Simulation summary

crystal; symmetry; functional; result; measured
CuCrSbO₆; P4₂nm, tetragonal; r2SCAN+U; "E above hull 99 meV per atom; calculated density 6.00 g cm⁻³; formation energy with SOC -1.433 eV/atom"; -
C₄H₁₂CoO₉; Cc, monoclinic; r2SCAN+U+rVV10; "E above hull 81 meV per atom; calculated density 2.02 g cm⁻³"; -
Cd₄Te₃O₁₁(TeO₃); P1̄, triclinic; r²SCAN; "E above hull 0.0 meV per atom; cohesive energy 3.64 eV/atom; calculated density 6.59 g cm⁻³; formation energy with SOC -1.211 eV/atom"; -
Ba₈AsP₃Br₄; R3̄m, rhombohedral; r2SCAN+rVV10; "E above hull 1 meV per atom; cohesive energy 4.20 eV/atom; calculated density 4.43 g cm⁻³"; -
Mg₂Co₂In; P4/mbm, tetragonal; r²SCAN; "E above hull 160 meV per atom; cohesive energy 2.97 eV/atom; calculated density 5.53 g cm⁻³"; -
Na₂Al(CO₃)(PO₄); P2₁/m, monoclinic; r²SCAN; "E above hull 8 meV per atom; cohesive energy 5.44 eV/atom; calculated density 2.65 g cm⁻³"; -
K2NaZnB5O10; C2/c; r²SCAN; "E above hull 1 meV per atom; cohesive energy 5.79 eV/atom; calculated density 2.58 g cm⁻³"; density 2.663 g/cm³ (monoclinic, single crystal, calculated from X-ray cell, X-ray diffraction)
ordered CdI₁.₅Br₀.₅; Pmm2, orthorhombic; r2SCAN+rVV10; "E above hull 48 meV per atom; cohesive energy 2.16 eV/atom; calculated density 4.93 g cm⁻³; formation energy with SOC -0.735 eV/atom"; -
ordered Ba₀.₅Sr₀.₅Te; R3̄m, rhombohedral; r2SCAN+rVV10; "E above hull 7 meV per atom; cohesive energy 4.36 eV/atom; calculated density 4.98 g cm⁻³; formation energy with SOC -2.063 eV/atom"; -
MnGe₂F₆; P2₁/c, monoclinic; r2SCAN+U; "E above hull 44 meV per atom; calculated density 3.50 g cm⁻³"; -
Ca₃TeO₄Br₂; Amm2, orthorhombic; r²SCAN; "E above hull 0.0 meV per atom; cohesive energy 4.71 eV/atom; calculated density 4.10 g cm⁻³; formation energy with SOC -2.450 eV/atom"; -
Ag₂CdSiSe₂S₂; Fmm2, orthorhombic; r²SCAN; "E above hull 38 meV per atom; cohesive energy 3.30 eV/atom; calculated density 5.01 g cm⁻³"; -
SrCuH3; Cmc21; r²SCAN; "E above hull 10 meV per atom; cohesive energy 2.96 eV/atom; calculated density 4.15 g cm⁻³"; -
C₁₆H₁₈CdN₁₂O₂S₂; P1̄, triclinic; r2SCAN+rVV10; "E above hull 199 meV per atom; cohesive energy 4.75 eV/atom; calculated density 1.84 g cm⁻³"; -
CH7CuN9; C2/c; r2SCAN+rVV10; "E above hull 209 meV per atom; cohesive energy 3.97 eV/atom; calculated density 2.16 g cm⁻³"; -
C₂₂H₁₂S; P2₁, monoclinic; r2SCAN+rVV10; "E above hull 143 meV per atom; cohesive energy 5.70 eV/atom; calculated density 1.56 g cm⁻³"; -
V₂CoRhGe₂; Pm, monoclinic; r²SCAN; "E above hull 38 meV per atom; cohesive energy 4.96 eV/atom; calculated density 7.66 g cm⁻³"; -
RaCa(BO3)F; Cm; r²SCAN; "E above hull 0.0 meV per atom; cohesive energy 6.04 eV/atom; calculated density 5.37 g cm⁻³; formation energy with SOC -3.307 eV/atom"; -
NaBi2Sb3O11; Pn-3; r²SCAN; "E above hull 0.0 meV per atom; cohesive energy 4.22 eV/atom; calculated density 7.55 g cm⁻³; formation energy with SOC -1.540 eV/atom"; -
CsCdPuSe₃; Cmcm, orthorhombic; r2SCAN+rVV10; "E above hull 0.0 meV per atom; cohesive energy 3.80 eV/atom; calculated density 6.27 g cm⁻³; formation energy with SOC -1.467 eV/atom"; -
Ca₇SeBr₁₂; R3̄, rhombohedral; r2SCAN+rVV10; "E above hull 20 meV per atom; cohesive energy 4.08 eV/atom; calculated density 3.37 g cm⁻³"; -
C15H15MnN4O5; P-1; r2SCAN+rVV10; "E above hull 241 meV per atom; cohesive energy 4.98 eV/atom; calculated density 1.66 g cm⁻³"; -
SrBi3CuS6; Pmc21; r²SCAN; "E above hull 2 meV per atom; cohesive energy 3.53 eV/atom; calculated density 6.11 g cm⁻³; formation energy with SOC -0.695 eV/atom"; -
Tl₃Pb₂NpSe₆; C2/m, monoclinic; r2SCAN+rVV10; "E above hull 21 meV per atom; cohesive energy 3.67 eV/atom; calculated density 8.08 g cm⁻³; formation energy with SOC -0.735 eV/atom"; -
Li₂PbNpS₄; P2/m, monoclinic; r²SCAN; "E above hull 35 meV per atom; cohesive energy 4.19 eV/atom; calculated density 5.54 g cm⁻³; formation energy with SOC -1.382 eV/atom"; -
CdGa₂Se₃S; P1, triclinic; r2SCAN+rVV10; "E above hull 3 meV per atom; cohesive energy 3.41 eV/atom; calculated density 5.00 g cm⁻³"; -
AgHgRhF₆; P3̄1c, trigonal; r²SCAN; "E above hull 15 meV per atom; cohesive energy 3.16 eV/atom; calculated density 6.58 g cm⁻³; formation energy with SOC -1.595 eV/atom"; -
IrAsTe; P21/c; r²SCAN; "E above hull 7 meV per atom; cohesive energy 4.58 eV/atom; calculated density 10.57 g cm⁻³; formation energy with SOC -0.482 eV/atom"; IrAsTe (pyrite-type derivative): density 11.19 g/cm³ (298 K, X-ray density)
C₁₂H₁₄N₂O₂S₂; P1̄, triclinic; r2SCAN+rVV10; "E above hull 181 meV per atom; cohesive energy 4.75 eV/atom; calculated density 1.52 g cm⁻³"; -
Ca₂Ge₃O₈; C2/m, monoclinic; r²SCAN; "E above hull 18 meV per atom; cohesive energy 5.33 eV/atom; calculated density 4.68 g cm⁻³"; -
LiCu2SbS4; I-42m; r²SCAN; "E above hull 14 meV per atom; cohesive energy 3.50 eV/atom; calculated density 3.97 g cm⁻³; formation energy with SOC -0.532 eV/atom"; -
ordered Rb₀.₂₅K₀.₇₅Cl; Pm3̄m, cubic; r2SCAN+rVV10; "E above hull 10 meV per atom; cohesive energy 3.38 eV/atom; calculated density 2.26 g cm⁻³"; Rb0.25K0.75Cl (alloy, rock salt, Fm-3m): density 2.218 g/cm³ (300 K, X-ray density)